Simulation summary

film of cubic BaF2(111) on fcc Cu(111) by r2SCAN+rVV10 (remark: this method missed its lab check) -> film's static dielectric constant along the surface normal 7.40
TiNbVW (F-43m) by r2SCAN -> average QTAIM charge of Ti 1.04 e, average QTAIM charge of Nb 0.10 e, average QTAIM charge of V 0.47 e, average QTAIM charge of W -1.61 e
CsTi3Bi5 (P6/mmm, hexagonal) by optB88-vdW -> elastic stiffness c33 24.6 GPa, elastic stiffness c44 11.8 GPa, elastic stiffness c66 22.9 GPa
BaPdO3 (C2/m, monoclinic) by r2SCAN -> average QTAIM charge of Ba 1.63 e, average QTAIM charge of Pd 1.41 e, average QTAIM charge of O -1.01 e